DFT results

crystal	symmetry	theory	result
hexagonal Ba2RhCuSb2	P-6m2	r2SCAN+rVV10	N_5d(EF) of Ba in states/(eV·Ba atom) 0.38; N_4d(EF) of Rh in states/(eV·Rh atom) 1.63; N_3d(EF) of Cu in states/(eV·Cu atom) 0.12; N_5s(EF) of Sb in states/(eV·Sb atom) 0.017; N_5p(EF) of Sb in states/(eV·Sb atom) 0.74
Sr2PdZnN	P21/m	r2SCAN	N_4d(EF) of Sr in states/(eV·Sr atom) 0.38; N_4d(EF) of Pd in states/(eV·Pd atom) 0.093; N_3d(EF) of Zn in states/(eV·Zn atom) 0.023; N_2p(EF) of N in states/(eV·N atom) 0.34